Computed values

ThYbGe$_2$O$_7$ [C2, #5]; DFT-HSE06; calculated lowest direct bandgap 0.91 eV; calculated E$_g$ (with SOC) 0.39 eV; calculated E$_g$^dir (with SOC) 0.43 eV
(110)-oriented CaSrGe surface [F$\bar{4}$3m, #216], slab thickness = 10.4 Å; DFT-r2SCAN; E$_{vac}$ − E$_{CBM}$ 2.68 eV